Simulation summary

Cu2ZnF8 (No. 14), at 300 K by DFT-r2SCAN -> phonon thermal conductivity along the a axis 2.2 W/m-K, lattice thermal conductivity along the b axis 1.1 W/m-K, κL along c 2.1 W/m-K
SrAlGeF (No. 129), at 600 K by DFT-r2SCAN (remark: metallic, and in good metals electrons carry most of the heat; the lattice part leaves out scattering by electrons, so may be too high) -> κ_lat 3.1 W/m-K, isotope-pure lattice thermal conductivity (LTC) 3.1 W/m-K, lattice thermal conductivity including grain-boundary scattering (100 nm grains) 2.5 W/m-K, phonon thermal diffusivity Dph 1.5 mm²/s, CV 2.05 MJ/(m³ K), Cv-weighted anharmonic phonon linewidth as % of frequency 3.4
AlN (aluminum nitride) (No. 160), at 300 K by DFT-r2SCAN -> κ_lat 230 W/m-K, isotope-pure lattice thermal conductivity (LTC) 230 W/m-K, lattice thermal conductivity including grain-boundary scattering (100 nm grains) 82 W/m-K, phonon thermal diffusivity Dph 96 mm²/s, CV 2.38 MJ/(m³ K), Cv-weighted anharmonic phonon linewidth as % of frequency 0.18 [measured: AlN (hexagonal, P63mc): thermal conductivity 285 W/(m K)]
K2BiScTe4 (P2/m), at 300 K by r2SCAN+rVV10 -> phonon thermal conductivity along the a axis 2.0 W/m-K, lattice thermal conductivity along the b axis 2.3 W/m-K, κL along c 1.4 W/m-K
Hg2Ni2OF6 (Fd-3m), at 600 K by r2SCAN+U -> κ_lat 1.9 W/m-K, isotope-pure lattice thermal conductivity (LTC) 1.9 W/m-K, lattice thermal conductivity including grain-boundary scattering (100 nm grains) 1.6 W/m-K, phonon thermal diffusivity Dph 0.59 mm²/s, CV 3.15 MJ/(m³ K), Cv-weighted anharmonic phonon linewidth as % of frequency 7.2
Ag4HfTe4 (I-42m), at 300 K by r2SCAN+rVV10 -> phonon thermal conductivity along the a axis 0.92 W/m-K, lattice thermal conductivity along the b axis 0.92 W/m-K, κL along c 0.55 W/m-K
Mn2Si(P2O7)2 (No. 15), at 300 K by r2SCAN+U -> phonon thermal conductivity along the a axis 2.3 W/m-K, lattice thermal conductivity along the b axis 2.0 W/m-K, κL along c 2.4 W/m-K
Lu2O3 (lutetium oxide) (No. 167), at 300 K by DFT-r2SCAN -> κ_lat 15 W/m-K, isotope-pure lattice thermal conductivity (LTC) 15 W/m-K, lattice thermal conductivity including grain-boundary scattering (100 nm grains) 7.0 W/m-K, phonon thermal diffusivity Dph 6.1 mm²/s, CV 2.49 MJ/(m³ K), Cv-weighted anharmonic phonon linewidth as % of frequency 1.7 [measured: Lu2O3 (bixbyite): thermal conductivity 12.2 W/(m K) (undoped)]
CuMgO2 (I41/amd), at 600 K by DFT-r2SCAN -> κ_lat 8.2 W/m-K, isotope-pure lattice thermal conductivity (LTC) 8.3 W/m-K, lattice thermal conductivity including grain-boundary scattering (100 nm grains) 6.1 W/m-K, phonon thermal diffusivity Dph 2.1 mm²/s, CV 3.99 MJ/(m³ K), Cv-weighted anharmonic phonon linewidth as % of frequency 3.1
La3CoO6 (No. 36), at 600 K by r2SCAN+U -> phonon thermal conductivity along the a axis 1.5 W/m-K, lattice thermal conductivity along the b axis 1.4 W/m-K, κL along c 2.0 W/m-K
Zn3MnSe4 (No. 215), at 300 K by DFT-r2SCAN -> κ_lat 13 W/m-K, isotope-pure lattice thermal conductivity (LTC) 13 W/m-K, lattice thermal conductivity including grain-boundary scattering (100 nm grains) 6.0 W/m-K, phonon thermal diffusivity Dph 7.6 mm²/s, CV 1.68 MJ/(m³ K), Cv-weighted anharmonic phonon linewidth as % of frequency 1.0
DyGaO3 (Pnma), at 600 K by DFT-r2SCAN -> phonon thermal conductivity along the a axis 3.4 W/m-K, lattice thermal conductivity along the b axis 3.7 W/m-K, κL along c 3.7 W/m-K
CaMg2As2 (P-3m1), at 300 K by DFT-r2SCAN -> κ_lat 6.9 W/m-K, isotope-pure lattice thermal conductivity (LTC) 7.0 W/m-K, lattice thermal conductivity including grain-boundary scattering (100 nm grains) 4.8 W/m-K, phonon thermal diffusivity Dph 4.2 mm²/s, CV 1.65 MJ/(m³ K), Cv-weighted anharmonic phonon linewidth as % of frequency 1.0
AgAlSnTe4 (No. 82), at 600 K by r2SCAN+rVV10 -> κ_lat 1.0 W/m-K, isotope-pure lattice thermal conductivity (LTC) 1.0 W/m-K, lattice thermal conductivity including grain-boundary scattering (100 nm grains) 0.74 W/m-K, phonon thermal diffusivity Dph 0.80 mm²/s, CV 1.24 MJ/(m³ K), Cv-weighted anharmonic phonon linewidth as % of frequency 4.5
NaGdGeO4 (No. 62), at 600 K by DFT-r2SCAN -> κ_lat 2.1 W/m-K, isotope-pure lattice thermal conductivity (LTC) 2.1 W/m-K, lattice thermal conductivity including grain-boundary scattering (100 nm grains) 1.7 W/m-K, phonon thermal diffusivity Dph 0.76 mm²/s, CV 2.71 MJ/(m³ K), Cv-weighted anharmonic phonon linewidth as % of frequency 5.2
Ba2YScS5 (No. 36), at 600 K by r2SCAN+rVV10 -> phonon thermal conductivity along the a axis 1.6 W/m-K, lattice thermal conductivity along the b axis 1.1 W/m-K, κL along c 0.83 W/m-K
GaAl2Te3 (C2/m), at 300 K by r2SCAN+rVV10 -> phonon thermal conductivity along the a axis 1.9 W/m-K, lattice thermal conductivity along the b axis 12 W/m-K, κL along c 2.6 W/m-K
Sr3Al3N5 (No. 2), at 600 K by DFT-r2SCAN -> phonon thermal conductivity along the a axis 2.9 W/m-K, lattice thermal conductivity along the b axis 2.8 W/m-K, κL along c 3.2 W/m-K
BaGd2PdO5 (No. 127), at 600 K by DFT-r2SCAN -> κ_lat 1.8 W/m-K, isotope-pure lattice thermal conductivity (LTC) 1.8 W/m-K, lattice thermal conductivity including grain-boundary scattering (100 nm grains) 1.6 W/m-K, phonon thermal diffusivity Dph 0.65 mm²/s, CV 2.76 MJ/(m³ K), Cv-weighted anharmonic phonon linewidth as % of frequency 6.8
BaZnTiSe4 (P4/nbm), at 600 K by r2SCAN+rVV10 -> κ_lat 0.94 W/m-K, isotope-pure lattice thermal conductivity (LTC) 0.95 W/m-K, lattice thermal conductivity including grain-boundary scattering (100 nm grains) 0.80 W/m-K, phonon thermal diffusivity Dph 0.67 mm²/s, CV 1.40 MJ/(m³ K), Cv-weighted anharmonic phonon linewidth as % of frequency 4.9
Cs3GaSe3 (No. 14), at 300 K by r2SCAN+rVV10 -> phonon thermal conductivity along the a axis 0.29 W/m-K, lattice thermal conductivity along the b axis 0.25 W/m-K, κL along c 0.28 W/m-K
La3MnAlS7 (P63), at 600 K by DFT-r2SCAN -> phonon thermal conductivity along the a axis 0.93 W/m-K, lattice thermal conductivity along the b axis 0.93 W/m-K, κL along c 1.2 W/m-K
chalcopyrite beryllium silicon nitride, at 300 K by DFT-r2SCAN -> κ_lat 180 W/m-K, isotope-pure lattice thermal conductivity (LTC) 190 W/m-K, lattice thermal conductivity including grain-boundary scattering (100 nm grains) 69 W/m-K, phonon thermal diffusivity Dph 72 mm²/s, CV 2.50 MJ/(m³ K), Cv-weighted anharmonic phonon linewidth as % of frequency 0.15
CsV3O8 (P21/m), at 300 K by DFT-r2SCAN -> phonon thermal conductivity along the a axis 2.1 W/m-K, lattice thermal conductivity along the b axis 1.9 W/m-K, κL along c 0.89 W/m-K